Computed values

Task: estimate the DFT-PBE result for Ni3In2Sb2 (C2/m).
Answer: volume of the conventional unit cell (Z = 2) 258.4 Å³

Task: estimate the r²SCAN+rVV10 result for Cs4Pa3US12 (Im-3m).
Answer: volume of the conventional unit cell 1161 Å³ and number of atoms in the cell 40

Task: estimate the PET-MAD-S 1.6 (machine-learned potential) result for IrMoO5 (Pm).
Answer: cell volume (7 atoms) 90.50 Å³

Q: What does r²SCAN+rVV10 give for Bi2MnO3F3 (Pc)?
A: The cell volume V (18 atoms) is 239.6 Å³.

Q: What does r²SCAN+rVV10 give for KNaTeBr6 (P312)?
A: The conventional cell volume (9 atoms) is 313.9 Å³ and the volume per atom is 34.87 Å³.

Task: estimate the PET-OMat-S (machine-learned potential) result for Cr13Sn3 (Pm-3m).
Answer: unit cell volume 226.3 Å³ and number of atoms in the cell 16

Task: estimate the DFT (r2SCAN) result for CoFeTe2 (Pc).
Answer: cell volume V 207.6 Å³ and number of atoms in the cell 8

Task: estimate the r²SCAN+rVV10 result for Ge3SO6 (Cmcm).
Answer: unit cell volume (40 atoms) 573.6 Å³